Computed values

| Formula | Space group | System | Functional | Remark | Defect formation energy E^f for a mid-gap Fermi level [eV] |
|---|---|---|---|---|---|
| rhombohedral Y$_3$ScO$_6$ | R$\bar{3}$ | Mg substitutional on Y ($\mathrm{Mg_{Y}}$), at the chemical potential limit most favorable to the defect | r2SCAN with HSE06 band edges | further charges may be stable | 0.47 |
| orthorhombic GaAl$_4$Sb$_5$ | Imm2 | Sb-site vacancy ($\mathrm{V_{Sb}}$), 2b position, fractional coordinates 0, 0.5, 0.75, optimal growth conditions for forming the defect | r2SCAN+rVV10 with HSE06 band edges | further charges may be stable | 2.83 |
| trigonal SrGeTeO$_6$ | P312 | N substitutional on O ($\mathrm{N_{O}}$), at the chemical potential limit most favorable to the defect | r2SCAN with HSE06 band edges | - | 4.06 |
| TeOF2 | P21 | interstitial O, in the growth that favours it most | r2SCAN+rVV10 with HSE06 band edges | further charges may be stable | 1.59 |
| monoclinic lithium nitridoborate | P2$_1$/c | N-site vacancy ($\mathrm{V_{N}}$), at (0.49, 0.2, 0.13), Wyckoff 4e, for the growth condition that minimizes the defect's E$_f$ | r2SCAN with HSE06 band edges | further charges may be stable | 0.72 |
| Mg2GeO4 | Imma | interstitial H, in the growth that favours it most | r2SCAN with HSE06 band edges | - | 0.74 |
| rock-salt strontia | Fm$\bar{3}$m | S substitutional on O ($\mathrm{S_{O}}$), at the chemical potential limit most favorable to the defect | r2SCAN with HSE06 band edges | further charges may be stable | 1.64 |
| wurtzite aluminium antimonide | - | O substitutional on Sb ($\mathrm{O_{Sb}}$), at the chemical potential limit most favorable to the defect | r2SCAN+rVV10 with HSE06 band edges | further charges may be stable | 3.29 |
| La2MgZnTe5 | Cmc21 | Zr on La's site, site 4a at 0 0.13 0.38, in the growth that favours it most | r2SCAN+rVV10 with HSE06 band edges | - | 1.10 |
| tetragonal BiGa$_2$S$_4$ | P4/nnc | Ga-site vacancy ($\mathrm{V_{Ga}}$), defect at 4d (0.25, 0.75, 0), synthesis conditions under which it forms most readily | r2SCAN with HSE06 band edges | further charges may be stable | 1.37 |
| orthorhombic SrMgSi | Pnma | Mg-site vacancy ($\mathrm{V_{Mg}}$), at the chemical potential limit most favorable to the defect | r2SCAN with HSE06 band edges | - | 1.30 |
| monoclinic CaTe$_2$O$_5$ | P2$_1$/c | N substitutional on O ($\mathrm{N_{O}}$), at (0.2, 0.52, 0.85), Wyckoff 4e, for the growth condition that minimizes the defect's E$_f$ | r2SCAN with HSE06 band edges | - | 3.16 |
| SnO | Pmn21 | interstitial H, in the growth that favours it most | r2SCAN+rVV10 with HSE06 band edges | - | 1.17 |
| monoclinic Ca$_5$MgTe$_6$ | C2/m | I substitutional on Te ($\mathrm{I_{Te}}$), Wyckoff 4i, x = 0.26, y = 0, z = 0.74, growth conditions giving the defect its lowest formation energy | r2SCAN+rVV10 with HSE06 band edges | - | -0.14 |
| monoclinic LaSbS$_2$Br$_2$ | P2$_1$/c | Eu substitutional on La ($\mathrm{Eu_{La}}$), at (0.38, 0.62, 0.26), Wyckoff 4e, for the growth condition that minimizes the defect's E$_f$ | r2SCAN+rVV10 with HSE06 band edges | - | 0.10 |
| dehydroxylated pyrophyllite (Al$_2$Si$_4$O$_{11}$) | P$\bar{1}$ | N substitutional on O ($\mathrm{N_{O}}$), Wyckoff 2i, x = 0.4, y = 0.18, z = 0.63, growth conditions giving the defect its lowest formation energy | r2SCAN+rVV10 with HSE06 band edges | - | 1.70 |